r2SCAN+U gives monoclinic CsFeMoBr6 in C2 a volume of the conventional unit cell (18 atoms) of 592.6 Å³ and a volume per atom of 32.92 Å³. DFT (r2SCAN) predicts that monoclinic Al2BiAsTe4 in P2/m has a unit cell volume (8 atoms) of 218.6 Å³ and a volume per atom of 27.33 Å³. PET-MAD-S 1.6 (machine-learned potential) gives tetragonal ZrTi3Ag4 in P4mm a cell volume of 142.2 Å³ and a number of atoms in the cell of 8. DFT (r2SCAN) predicts that monoclinic TiAu2 in P2/m has a cell volume V (Z = 2) of 103.4 Å³. hybrid DFT (HSE06) gives tetragonal CaFeO2 in I41/amd a volume of the conventional unit cell of 191.4 Å³, a number of atoms in the cell of 16 and a volume per atom of 11.96 Å³. PET-MAD-S 1.6+D3(BJ) (machine-learned potential) predicts that monoclinic BiAsSb2S3Te3 in Pm has a unit cell volume of 286.3 Å³ and a number of formula units Z of 1. DFT (r2SCAN) predicts that orthorhombic BaIr in Pnma has a unit cell volume of 245.3 Å³ and a number of formula units Z of 4. DFT (PBE) predicts that tetragonal PZT 50/50 in P4mm has a cell volume V (10 atoms) of 143.6 Å³ and a volume per atom of 14.36 Å³.